ScPtZn2 in No. 225 / r²SCAN / density of states at the Fermi level with spin-orbit coupling 0.32 per eV per atom / cohesive energy including spin-orbit coupling 3.74 eV/atom
CaSn(AsO4)2 in No. 12 / r²SCAN / VB1–VB2 splitting 0.40 eV
Pt6Cu2In in No. 136 / r²SCAN / average Bader charge of Pt -0.30 e / average Bader charge of Cu 0.39 e / average Bader charge of In 1.04 e
CaZn3Sb3 in No. 176 / r2SCAN+rVV10 / volume-normalised absorption cross-section of a small spherical particle in water over 400–700 nm 8.1 μm²/μm³ / volume-normalised absorption cross-section of a small spherical particle in water over 700–1350 nm 7.7 μm²/μm³
Tl2BaO2 in No. 166 / r2SCAN+rVV10 / incompressibility 38 GPa
CdIrF6 in R-3 / r²SCAN / heat of formation -1.98 eV/atom
Ag2CdSiTe2Se2 in No. 42 / r2SCAN+rVV10 / dE_g/dP 44.1 meV/GPa / calculated V(dE_g/dV) -2.28 eV / calculated volume deformation potential of the minimum direct band gap -2.19 eV / bulk modulus 51.6 GPa
Sr(OH)Br in No. 12 / r²SCAN / dE_g/dP 105 meV/GPa / calculated V(dE_g/dV) -2.91 eV / calculated volume deformation potential of the minimum direct band gap -3.02 eV / bulk modulus 27.8 GPa
ZrS2 in No. 12 / r2SCAN + spin-orbit coupling / spin-orbit-induced spin splitting in the valence band 0.00 meV / k-linear spin-splitting coefficient of the valence band 0.00 eV Å / magnitude of the conduction-band spin splitting 0.00 meV / spin-splitting coefficient αCB 0.00 eV Å
HfSiO4 in No. 141, interstitial N atom (N_i) / HSE06 / (+5/+3) charge transition level above the VBM 0.37 eV / (+5/+3) charge transition level below the CBM 6.87 eV / (0/-1) charge transition level above the VBM 3.07 eV / (0/-1) charge transition level below the CBM 4.17 eV / (-1/-3) charge transition level above the VBM 4.84 eV / (-1/-3) charge transition level below the CBM 2.39 eV
La3Au4Zn2 in Amm2 / r²SCAN / Drude plasma frequency 3.77 eV / Fermi-surface rms average of vF 4.48 ×10⁵ m/s / product of resistivity and mean free path 16.2 ×10⁻¹⁶ Ω m² / minimum unscreened plasma frequency 3.65 eV / largest principal plasma frequency 3.89 eV / ρλ along the most favorable axis 14.5 ×10⁻¹⁶ Ω m²
WF6 in Pnma / r2SCAN+rVV10 / dE_g/dP -49.1 meV/GPa / calculated V(dE_g/dV) 0.74 eV / calculated volume deformation potential of the minimum direct band gap 0.74 eV / bulk modulus 15.1 GPa
HfPd6Au5 in No. 65 / r²SCAN / 5d-projected local density of states at the Fermi level per eV per hafnium atom 0.39 / 4d-projected local density of states at the Fermi level per eV per palladium atom 0.23 / 5d-projected local density of states at the Fermi level per eV per gold atom 0.11
CaMgRb2I6 in No. 6 / LDA / calculated smallest direct gap 2.707 eV
GaAl2N3 in No. 119 / r²SCAN / cell volume per atom 10.7 A^3/atom
TaNbVW in No. 47 / r²SCAN / magnetic moment per atom 0.00 μB/atom